DFT results

Calculations on Ca3Ag4Bi4 (space group Immm) with r2SCAN+rVV10 yield an average Bader charge of Ca of 1.41 e, an average Bader charge of Ag of -0.27 e and an average Bader charge of Bi of -0.78 e. With r²SCAN, we obtain for Mg<sub>3</sub>Rh<sub>3</sub>Sc (space group Cmmm) a reflectance at a wavelength of 450 nm of 49 %, a reflectance at a wavelength of 550 nm of 52 %, a reflectance at a wavelength of 633 nm of 52 % and a reflectance at a wavelength of 650 nm of 52 %. With r2SCAN with HSE06 band edges, we obtain for an O-site vacancy in B<sub>6</sub>BrK<sub>3</sub>O<sub>10</sub> (space group R3m) (site 3a: 0 0 0.66) (remark: further charges may be stable) an emission linewidth at 300 K for electron capture by the +1 charge state of 1.05 eV. Calculations on Pd2IrTe4 (space group C2/m) with r²SCAN yield a free-carrier plasma frequency of 3.70 eV, an RMS Fermi velocity of 5.02 ×10⁵ m/s, a resistivity–mean free path product (ρλ) of 19.2 ×10⁻¹⁶ Ω m², a smallest principal plasma frequency of 3.24 eV, a max. plasma freq. of 4.00 eV and a resistivity–mean free path product along the best axis of 16.1 ×10⁻¹⁶ Ω m². With HSE, we obtain for a neutral Rh antisite on the Sn site in PdPtRhSn (space group Pmmm) (pure-element reservoirs, 32-atom supercell) (remark: doubtful: it includes the strain energy of another functional's geometry) an energy of formation of 2.99 eV. With r²SCAN, we obtain for Au<sub>4</sub>Ca<sub>3</sub>Ga<sub>7</sub> (space group C2/m) a C<sub>44</sub> of 33.7 GPa, a C<sub>55</sub> of 24.6 GPa, a C<sub>66</sub> of 27.7 GPa, a C<sub>15</sub> of 5.8 GPa, a C<sub>25</sub> of -17.1 GPa and a C<sub>35</sub> of 1.7 GPa. Calculations on Ca<sub>2</sub>O<sub>3</sub>Sr (space group P-3m1) with r²SCAN yield a calculated density of 4.02 g/cm3, an E<sub>hull</sub> (compound itself excluded from the hull) of 25 meV atom⁻¹ and a cohesion energy of 5.52 eV/atom. Calculations on BaNi(SeO3)2 (space group C2/c, monoclinic) (300 K) with r2SCAN+U yield a phononic part of the thermal conductivity for heat flow along the crystallographic a axis of 1.1 W/m·K, a LTC along the b-axis of 1.6 W/m·K and a c-axis lattice thermal conductivity of 1.6 W/m·K. With r²SCAN, we obtain for Rh<sub>3</sub>W (space group Pmmn) an average Bader charge of W of 1.10 e and an average Bader charge of Rh of -0.37 e. With r2SCAN with HSE06 band edges, we obtain for the crystalline IrTc/alumina interface (remark: a learned potential made the glass; doubtful) a p-type Schottky barrier height of 3.426 eV. Calculations on Au<sub>2</sub>InSr<sub>3</sub> (space group P4/mmm) with r²SCAN yield a real dielectric function ε<sub>1</sub>(633 nm) of -6.8 and an imaginary part of the relative permittivity at 633 nm of 7.0. Calculations on hole transport in Ga<sub>5</sub>O<sub>14</sub>TiY<sub>3</sub> (space group P321) with HSE06 + SOC yield a Seebeck coefficient S at T = 900 K and doping concentration 1e+18 cm⁻³ of 799 μV/K, a Seebeck coefficient S at T = 900 K and doping concentration 1e+19 cm⁻³ of 600 μV/K, a Seebeck coefficient S at T = 900 K and doping concentration 1e+20 cm⁻³ of 403 μV/K and a Seebeck coefficient S at T = 900 K and doping concentration 1e+21 cm⁻³ of 211 μV/K. Calculations on a vanadium-site vacancy in scheelite LuO<sub>4</sub>V with r2SCAN with HSE06 band edges (remark: further charges may be stable) yield a (+2/+1) thermodynamic transition level below the conduction band edge of 2.63 eV, a (+1/0) thermodynamic transition level above the valence band edge of 2.14 eV, a (+1/0) thermodynamic transition level below the conduction band edge of 2.04 eV, a (0/-1) thermodynamic transition level above the valence band edge of 2.48 eV and a (0/-1) thermodynamic transition level below the conduction band edge of 1.69 eV. Calculations on InMgZn<sub>17</sub> (space group R3m) with r²SCAN yield an average Bader charge of Mg of 1.61 e, an average Bader charge of Zn of -0.11 e and an average Bader charge of In of 0.21 e. Calculations on the AlAsO<sub>3</sub>(101) surface (space group Pnma) with r²SCAN yield a surface energy of 0.30 J/m^2. Calculations on Ag incorporated on the W sublattice in 2H-Se<sub>2</sub>W (growth conditions most conducive to defect formation) with r2SCAN+rVV10 with HSE06 band edges (remark: further charges may be stable) yield a defect formation energy ΔH<sub>D</sub>,q (q = +2, E<sub>F</sub> = E<sub>V</sub>) of 3.88 eV, a defect formation energy ΔH<sub>D</sub>,q (q = +1, E<sub>F</sub> = E<sub>V</sub>) of 3.57 eV, a defect formation energy ΔH<sub>D</sub>,q (q = 0, E<sub>F</sub> = E<sub>V</sub>) of 3.75 eV, a defect formation energy ΔH<sub>D</sub>,q (q = -1, E<sub>F</sub> = E<sub>V</sub>) of 4.44 eV, a defect formation energy ΔH<sub>D</sub>,q (q = -2, E<sub>F</sub> = E<sub>V</sub>) of 5.58 eV and a defect formation energy ΔH<sub>D</sub>,q (q = -3, E<sub>F</sub> = E<sub>V</sub>) of 7.21 eV. Calculations on N incorporated on the Se sublattice in SbScSe<sub>3</sub> (space group P2<sub>1</sub>/m) (atomic position 2e: 0.78, 0.25, 0.51) with r2SCAN+rVV10 with HSE06 band edges yield a (0/-1) thermodynamic transition level above the valence band edge of 0.03 eV and a (0/-1) thermodynamic transition level below the conduction band edge of 1.10 eV. With r²SCAN, we obtain for Y2MnFeO6 (space group P21/c) an E<sub>f</sub> of -2.92 eV/atom. With r²SCAN, we obtain for Ge<sub>4</sub>Pd<sub>3</sub>PtY<sub>2</sub> (space group P-4m2) a DOS at the Fermi level (SOC included) of 0.50 per eV per atom. With r²SCAN, we obtain for Al<sub>3</sub>Mg<sub>2</sub>Ni (space group P6<sub>3</sub>/mmc) an ε<sub>2</sub> at 3 eV excluding the intraband (Drude) term of 18 and an ε<sub>2</sub> at 5 eV excluding the intraband (Drude) term of 4.5. With r²SCAN, we obtain for neptunium-237 Mössbauer spectra of AgNa<sub>2</sub>NpSe<sub>4</sub> (space group P2/m) a Np isomer shift relative to NpAl<sub>2</sub> of -1 mm/s. With r2SCAN+rVV10, we obtain for PtTe<sub>2</sub> (space group P2<sub>1</sub>/c) a calculated density of 10.00 g/cm3, an avg. NN distance r<sub>NN</sub> of 2.662 angstrom, a unit cell dimension a of 4.060 angstrom, a b lattice parameter of 6.355 angstrom, a lattice parameter c of 6.485 angstrom and an angle between the a and c axes of the conventional cell of 116.6 deg. As measured, PtTe2 (moncheite, P-3m1) has a density of 10.16 g/cm³. With r2SCAN shifted to the HSE06 gap + SOC, we obtain for BiLuO<sub>3</sub> (space group R3c) a long-wavelength limit of the optical refractive index n<sub>∞</sub> of 2.20, an electronic part of the relative permittivity (ε<sub>el</sub>) of 4.85, a refractive index at 589 nm of 2.30, a static electronic birefringence of 0.036, a birefringence at 589 nm of 0.049 and an Abbe's number of 17. Calculations on BrGeI (space group P3m1) (m/n superlattice, m = 1, n = 1) with HSE yield a calculated band gap E<sub>g</sub> of 2.82 eV. With r2SCAN+rVV10, we obtain for InTe (space group P-6m2) (at 600 K) a phononic part of the thermal conductivity for heat flow along the crystallographic a axis of 3.0 W/m·K, a LTC along the b-axis of 3.0 W/m·K and a c-axis lattice thermal conductivity of 0.54 W/m·K. With r2SCAN + SOC, we obtain for Br<sub>7</sub>Cs<sub>3</sub>Mn<sub>2</sub> (space group I4/mmm) a magnetocrystalline anisotropy K of -0.012 MJ/m³ and a MAE of -0.015 meV per magnetic atom. Calculations on the germanium/In<sub>0.1875</sub>Al<sub>0.0625</sub>Ga<sub>0.75</sub>As heterojunction, coherently strained to (110)-oriented Ge with HSE06 + SOC (remark: this method failed a lab check: barrier for electrons) yield a conduction band offset E<sub>c</sub>(In<sub>0.1875</sub>Al<sub>0.0625</sub>Ga<sub>0.75</sub>As) − E<sub>c</sub>(Ge) of -0.0849 eV. Calculations on CaPt3B (space group P-6m2) with r²SCAN yield a number of 5d electrons per platinum atom in filled states of 9.0, a barycentre of the filled part of the Pt 5d band referenced to the Fermi energy of -3.93 eV, a number of 2p electrons per boron atom in filled states of 2.6 and a barycentre of the filled part of the B 2p band referenced to the Fermi energy of -5.45 eV. Calculations on Be<sub>2</sub>CsHO<sub>8</sub>P<sub>2</sub> (space group P-1) with r²SCAN yield a Pugh's ratio B/G of 1.33, a speed of longitudinal sound waves of 5.82 km s⁻¹, a S-wave velocity V<sub>S</sub> of 3.56 km s⁻¹, a Debye velocity of 3.93 km s⁻¹, a Debye temperature θ<sub>D</sub> of 508 K and a theoretical minimum κ<sub>L</sub> of 1.4 W/m·K. Calculations on NbO<sub>10</sub>V<sub>3</sub> (space group P-4m2) with r2SCAN+rVV10 yield a ∂E<sub>g</sub>/∂p of -25.5 meV/GPa, a calculated dE_g/d ln V of 1.17 eV, a calculated a<sub>V</sub> (lowest direct gap) of 1.17 eV and a bulk modulus (K) of 45.7 GPa. With DFT-LDA, we obtain for ZnVO3 (space group Cmcm) a largest atomic spin magnetic moment of 1.101 μB. With r²SCAN, we obtain for HfZrGe2As2 (space group P4mm) a B<sub>0</sub> of 120 GPa.